Computed values

Crystal & Symmetry & System & Method & Remark & Result \\
\hline
TbNiGe & Pnma, No. 62 & - & r2SCAN & - & atomic volume 17.7 Å^3/atom \\
TaGa$_{2}$Al & I-4m2, No. 119 & - & r2SCAN & - & C$_{11}$ 271 GPa; C$_{12}$ 116 GPa; C$_{13}$ 60.3 GPa; C$_{33}$ 298 GPa; C$_{44}$ 97.7 GPa; C$_{66}$ 139 GPa \\
Mn$_{2}$GaV$_{2}$Se$_{8}$ & Imm2, No. 44 & - & r2SCAN & - & ΔE$_{f}$ -0.83 eV per atom \\
Cs2SiTe2S & C2/m & - & r2SCAN+rVV10 & - & C$_{46}$ -0.9 GPa \\
BaNd2NiO5 & Immm & - & r2SCAN+U & - & C$_{44}$ 48.1 GPa; C$_{55}$ 82.9 GPa; C$_{66}$ 36.7 GPa \\
C$_{14}$H$_{22}$N$_{8}$O$_{12}$ & P-1, No. 2 & - & r2SCAN+rVV10 & - & ΔE(VB1–VB2) 0.00 eV \\
InFeB$_{2}$O$_{6}$ & R-3, No. 148 & -1% strain applied along the [11-20] axis & r2SCAN & not the ground state; without LO-TO splitting & highest Γ-point phonon frequency 1239 cm⁻¹ \\
Na$_{2}$Ca$_{3}$PbO$_{6}$ & C2/m, No. 12 & - & r2SCAN & - & hole effective mass perpendicular to the bc plane 2.7 mₑ; hole effective mass along b 3.3 mₑ; m$_{h}$* (∥ c) 3.3 mₑ \\
ordered CdSe$_{0.75}$S$_{0.25}$ & Pmn2$_{1}$, No. 31 & (0 1 0) slab & r2SCAN & - & surface energy σ 0.34 J/m2 \\
Bi$_{2}$Ge$_{3}$O$_{9}$ & P6$_{3}$/m, No. 176 & Sn substituting for Bi & r2SCAN with HSE06 band edges & - & no. of unpaired electrons for defect charge +1 0.00; no. of unpaired electrons for defect charge 0 1; no. of unpaired electrons for defect charge -1 0.00 \\
LaRhAuGe$_{2}$ & P4/nmm, No. 129 & - & r2SCAN & - & ε″ (interband, 0.5 eV) 46; ε″ (interband, 0.75 eV) 37; ε″ (interband, 1 eV) 30; ε″ (interband, 1.25 eV) 23; ε″ (interband, 1.5 eV) 15; ε″ (interband, 2 eV) 12 \\
Ag$_{3}$NiF$_{6}$ & P2$_{1}$/c, No. 14 & - & r2SCAN+U & - & energy above the convex hull 12 meV atom⁻¹; crystallographic density D$_{x}$ 6.16 g cm⁻³ \\